Simulation summary

When AgMn₂Si₂Te₆ in P3̄1c is calculated with r²SCAN, the magnetic moment per formula unit is 9.13 μB.

When KFeCr4Se8 in F-43m is calculated with r²SCAN, the total spin moment is 7.0 μB per formula unit.

When TiCrN2 in R-3m is calculated with GGA-PBEsol, the total magnetic moment is 2.03 μB per formula unit.

We ran r²SCAN on MnSbTc in Cm and found that its net magnetic moment per f.u. is 0.00 μ_B.

When CuHoPbSe₃ in Pnma is calculated with r²SCAN+rVV10 (remark: 4f moments left out), the total magnetic moment is 0.00 μB/formula unit.

When Al₃Fe₈ in R3̄m is calculated with PBEsol+SOC, the total magnetic moment per formula unit is 15.90 μB.

When InNi₂Y in Fm3̄m is calculated with r²SCAN, the total magnetic moment is 0.00 μB per formula unit.

When Au₂Zr in I4/mmm is calculated with B3LYP, the total magnetic moment is 0.0 μB per formula unit.

We ran r²SCAN+rVV10 on spinel CdLa₂Se₄ and found that its magnetic moment per formula unit is 0.00 μB.

We ran r²SCAN on FeGaGeMn₅ in Amm2 (remark: another spin order may be lower) and found that its net moment is 12.40 μB/formula unit.

We ran GGA-PBE on Co₄Ni₃W in P4̄m2 (remark: another spin order may be lower) and found that its total magnetic moment is 5.54 μB/formula unit.

When FeNbO₆Sr₂ in C2/m is calculated with GGA-PBEsol (remark: not the ground state), the total magnetic moment is 4.89 μB per formula unit.

When Ba2CaTeO6 in Fm-3m is calculated with HSE, the net moment is 0.00 μB/formula unit.

When B₆MnTi₂ in R3̄m is calculated with vdW-DF-cx (remark: another spin order may be lower), the total spin moment is 2.34 μB/formula unit.

We ran r²SCAN on CoHfMgRh in F4̄3m and found that its magnetic moment is 0.00 μB per formula unit.

We ran B3LYP on KV4O10 in Cmcm and found that its magnetic moment per formula unit is 1.00 μB.

When Cl₆Na₃V in C2 is calculated with HSE (remark: the magnetic order is undecided), the net magnetic moment is 2.0 μB/formula unit.

We ran DFT-LDA on AgAsEu₄ in Cmmm (remark: another spin order may be lower) and found that its total magnetic moment is 28.83 μB/formula unit.

When TaCo3 in R-3m is calculated with r²SCAN, the net magnetic moment is 1.9 μB per formula unit.

We ran r²SCAN on RbDyZnTe3 in Cmcm (remark: 4f moments left out) and found that its total spin moment is 0.00 μB per formula unit.

We ran r²SCAN on KGaSnO4 in Pna21 and found that its magnetic moment is 0.00 μB per formula unit.

When WRu3 in P63/mmc is calculated with r²SCAN, the net magnetic moment per f.u. is 0.00 μ_B.

When Fe₂O₃ in C2/m is calculated with PBE+U, the total magnetic moment is 0.00 μB per formula unit.

We ran r²SCAN on O₄VW in Pbcn (remark: the magnetic order is undecided) and found that its net magnetic moment per f.u. is 0.00 μ_B.